Computed values

1. Tl2CuCrSe4 (thallium copper chromium selenide) (C2/c): HSE06 calculated gap of one spin 2.27 eV
2. CuNi3Sn2S8 (copper nickel tin sulfide) (Imm2): HSE06 calculated gap of one spin 1.41 eV
3. LiBaRu2O8 (lithium barium ruthenium oxide) (C2/m): HSE06 calculated gap of one spin 3.69 eV
4. Sr3Rh2O7 (strontium rhodium oxide) (I4/mmm): HSE06 calculated gap of one spin 0.63 eV
5. Ca2Ce3PuN6 (calcium cerium plutonium nitride) (C2/m): HSE06 calculated gap of one spin 2.07 eV
6. Ag3IrCl6F2 (C2/m): HSE06 calculated gap of one spin 3.43 eV
7. Am2Br5 (americium bromide) (P2_1/m): HSE06 calculated gap of one spin 4.86 eV
8. Sr5MnFe4O10 (Cmmm): HSE06 calculated gap of one spin 0.76 eV